We ran r2SCAN on monoclinic sodium cerium neptunium nitride Na3CeNp2N6 in C2/m and found that its cell volume (24 atoms) is 360.7 Å³ and its volume per atom is 15.03 Å³.